[LDA] B1 lanthanum monotelluride: unit cell volume = 255.3 Å³, number of atoms in the cell = 8, volume per atom = 31.91 Å³